At the r²SCAN level, CuFeVO4 (C2221) shows a magnetic moment per formula unit of 0.00 μB. At the r2SCAN+rVV10 level, K$_4$Zn$_4$H$_6$Te$_3$ (Cmc2$_1$) shows a magnetic moment per formula unit of 0.00 μB. According to r²SCAN, La2TiO5 (I4mm) has a magnetic moment per formula unit of 0.00 μB. At the r2SCAN+rVV10 level, AcSb (Fm$\bar{3}$m) shows a magnetic moment per formula unit of 0.00 μB. According to r²SCAN, Ca$_3$TiOS$_4$ (C2/m) has a magnetic moment per formula unit of 0.00 μB. At the r2SCAN+rVV10 level, Ag$_2$MgCl$_4$ (Fd$\bar{3}$m) shows a magnetic moment per formula unit of 0.00 μB. At the r2SCAN+rVV10 level, NaMgNpCl$_6$ (P$\bar{3}$1c) shows a magnetic moment per formula unit of 4.00 μB. At the r²SCAN level, ScAgGa (P63/mmc) shows a magnetic moment per formula unit of 0.15 μB. At the r²SCAN level, Sr2CrRuO6 (R-3, no. 148) shows a magnetic moment per formula unit of 0.00 μB. According to r2SCAN+D4, ZrSeS (P3m1) has a magnetic moment per formula unit of 0.00 μB. According to r2SCAN+U+rVV10, Zn$_2$MnSnO$_6$ (Imma) has a magnetic moment per formula unit of 0.00 μB. According to r²SCAN, Sr$_2$GaSi$_3$ (P6/mmm) has a magnetic moment per formula unit of 0.00 μB. At the r2SCAN+U level, NaV(SO4)2 (R-3) shows a magnetic moment per formula unit of 2.00 μB. According to r2SCAN+U, SrBi$_{16}$Ni$_7$O$_{48}$ (C2/m) (remark: the magnetic order is undecided) has a magnetic moment per formula unit of 1.94 μB. At the r2SCAN+rVV10 level, MnBr2 (P63mc) (remark: another spin order may be lower) shows a magnetic moment per formula unit of 5.00 μB. According to PBE, Co$_6$Cd$_4$B (P6$_3$/mmc) (remark: another spin order may be lower) has a magnetic moment per formula unit of 6.37 μB. According to r²SCAN, Cs$_4$GeSiAs$_4$ (I222) has a magnetic moment per formula unit of 0.00 μB. At the HSE06 level, CaCrO$_3$ (Pnma) shows a magnetic moment per formula unit of 0.00 μB. According to r²SCAN, Co2Ni3Pt3Al4 (Pm) (remark: another spin order may be lower) has a magnetic moment per formula unit of 4.10 μB. At the r2SCAN+rVV10 level, CsNaTe (P4/nmm) shows a magnetic moment per formula unit of 0.00 μB. According to r²SCAN, NaBa$_2$N (R3m) has a magnetic moment per formula unit of 0.00 μB. According to HSE06, Sc$_5$Pb$_3$ (P6$_3$/mcm) has a magnetic moment per formula unit of 0.41 μB. At the PBEsol+SOC level, V$_2$Ti$_2$O$_7$ (Fd$\bar{3}$m) (remark: another spin order may be lower) shows a magnetic moment per formula unit of 3.99 μB. At the r²SCAN level, CsInVF$_5$ (Imma) shows a magnetic moment per formula unit of 0.00 μB.